1. hexagonal AlSrGe (P6₃/mmc, hexagonal): r²SCAN reflectance at 450 nm 41 %, reflectance at 550 nm 40 %, reflectance at 633 nm 39 %, reflectance at 650 nm 39 %
2. Ti3ZnAl2 (P4/mmm): r²SCAN reflectance at 450 nm 51 %, reflectance at 550 nm 50 %, reflectance at 633 nm 52 %, reflectance at 650 nm 52 %
3. orthorhombic In₂Hf (Pnma, orthorhombic): r²SCAN reflectance at 450 nm 54 %, reflectance at 550 nm 54 %, reflectance at 633 nm 54 %, reflectance at 650 nm 54 %
4. monoclinic InAu₄ (P2₁/c, monoclinic): r²SCAN reflectance at 450 nm 61 %, reflectance at 550 nm 69 %, reflectance at 633 nm 71 %, reflectance at 650 nm 72 %
5. Ta14WRu (Cmmm): r²SCAN reflectance at 450 nm 51 %, reflectance at 550 nm 51 %, reflectance at 633 nm 55 %, reflectance at 650 nm 56 %
6. tetragonal AuCuHf (I4mm, tetragonal): r²SCAN reflectance at 450 nm 50 %, reflectance at 550 nm 51 %, reflectance at 633 nm 47 %, reflectance at 650 nm 47 %
7. tetragonal W₅As₄ (I4/m, tetragonal): r²SCAN reflectance at 450 nm 44 %, reflectance at 550 nm 48 %, reflectance at 633 nm 53 %, reflectance at 650 nm 53 %
8. rhombohedral AuPt₂PdMg₄ (R3̄m, rhombohedral): r²SCAN reflectance at 450 nm 66 %, reflectance at 550 nm 66 %, reflectance at 633 nm 69 %, reflectance at 650 nm 71 %
9. orthorhombic Ag₃MgSr₂ (Fmmm, orthorhombic): r²SCAN reflectance at 450 nm 69 %, reflectance at 550 nm 74 %, reflectance at 633 nm 70 %, reflectance at 650 nm 69 %
10. orthorhombic Ga₉Zn₂Ba₃ (Immm, orthorhombic): r²SCAN reflectance at 450 nm 62 %, reflectance at 550 nm 62 %, reflectance at 633 nm 63 %, reflectance at 650 nm 63 %
11. NdMgNi4 (F-43m): r²SCAN reflectance at 450 nm 47 %, reflectance at 550 nm 55 %, reflectance at 633 nm 66 %, reflectance at 650 nm 66 %
12. tetragonal Mo₄SiB (P4/mcc, tetragonal): r²SCAN reflectance at 450 nm 54 %, reflectance at 550 nm 58 %, reflectance at 633 nm 59 %, reflectance at 650 nm 60 %
13. monoclinic ZnY₄Se₂ (C2/m, monoclinic): r2SCAN+rVV10 reflectance at 450 nm 36 %, reflectance at 550 nm 42 %, reflectance at 633 nm 46 %, reflectance at 650 nm 47 %
14. monoclinic Nb₃Ti₂Si₄ (P2₁/c, monoclinic): r²SCAN reflectance at 450 nm 47 %, reflectance at 550 nm 50 %, reflectance at 633 nm 52 %, reflectance at 650 nm 52 %
15. TaRh2 (Pnma): r²SCAN reflectance at 450 nm 52 %, reflectance at 550 nm 51 %, reflectance at 633 nm 52 %, reflectance at 650 nm 52 %
16. hexagonal CuNiSi (P6₃/mmc, hexagonal): r²SCAN reflectance at 450 nm 50 %, reflectance at 550 nm 53 %, reflectance at 633 nm 48 %, reflectance at 650 nm 47 %
17. CuAg4Ga4 (I4/mmm): r²SCAN reflectance at 450 nm 74 %, reflectance at 550 nm 75 %, reflectance at 633 nm 78 %, reflectance at 650 nm 79 %
18. trigonal Ga₆PdCa₂ (P3̄m1, trigonal): r²SCAN reflectance at 450 nm 58 %, reflectance at 550 nm 67 %, reflectance at 633 nm 68 %, reflectance at 650 nm 69 %
19. tetragonal SnMo₃V₄ (P4/mmm, tetragonal): r²SCAN reflectance at 450 nm 58 %, reflectance at 550 nm 57 %, reflectance at 633 nm 58 %, reflectance at 650 nm 59 %
20. orthorhombic CuBa₂AsP (Cmc2₁, orthorhombic): r2SCAN+rVV10 reflectance at 450 nm 29 %, reflectance at 550 nm 28 %, reflectance at 633 nm 31 %, reflectance at 650 nm 31 %
21. hexagonal Nb₆InTe₃Se₅ (P6̄, hexagonal): r²SCAN reflectance at 450 nm 42 %, reflectance at 550 nm 44 %, reflectance at 633 nm 45 %, reflectance at 650 nm 45 %
22. cubic BiMg₂₃La₆ (Fm3̄m, cubic): r²SCAN reflectance at 450 nm 61 %, reflectance at 550 nm 66 %, reflectance at 633 nm 67 %, reflectance at 650 nm 66 %
23. hexagonal Mn₃Ti₃SiAs₂ (P6̄2m, hexagonal): r²SCAN reflectance at 450 nm 46 %, reflectance at 550 nm 52 %, reflectance at 633 nm 58 %, reflectance at 650 nm 57 %
24. tetragonal AlY₂CaN (P4/mmm, tetragonal): r²SCAN reflectance at 450 nm 48 %, reflectance at 550 nm 48 %, reflectance at 633 nm 44 %, reflectance at 650 nm 43 %
25. tetragonal HfGeAs (P4/nmm, tetragonal): r²SCAN reflectance at 450 nm 47 %, reflectance at 550 nm 48 %, reflectance at 633 nm 44 %, reflectance at 650 nm 44 %
26. orthorhombic Mo₆W₅Sc (Immm, orthorhombic): r²SCAN reflectance at 450 nm 54 %, reflectance at 550 nm 55 %, reflectance at 633 nm 59 %, reflectance at 650 nm 60 %
27. monoclinic Zn₃Mg₉Ca (C2/m, monoclinic): r²SCAN reflectance at 450 nm 81 %, reflectance at 550 nm 81 %, reflectance at 633 nm 81 %, reflectance at 650 nm 81 %
28. monoclinic Y₆Ge₂BiTe₃ (C2/m, monoclinic): r2SCAN+rVV10 reflectance at 450 nm 35 %, reflectance at 550 nm 35 %, reflectance at 633 nm 38 %, reflectance at 650 nm 39 %
29. orthorhombic Au₅Cu (Cmmm, orthorhombic): r²SCAN reflectance at 450 nm 46 %, reflectance at 550 nm 57 %, reflectance at 633 nm 74 %, reflectance at 650 nm 79 %
30. tetragonal PtRu₃Y₂Si₄ (P4̄m2, tetragonal): r²SCAN reflectance at 450 nm 41 %, reflectance at 550 nm 49 %, reflectance at 633 nm 48 %, reflectance at 650 nm 49 %
31. ScPd2Ge3 (I4/mmm): r²SCAN reflectance at 450 nm 56 %, reflectance at 550 nm 61 %, reflectance at 633 nm 63 %, reflectance at 650 nm 64 %
32. monoclinic Ru₂Y₂Si₂C (C2/m, monoclinic): r²SCAN reflectance at 450 nm 43 %, reflectance at 550 nm 46 %, reflectance at 633 nm 44 %, reflectance at 650 nm 44 %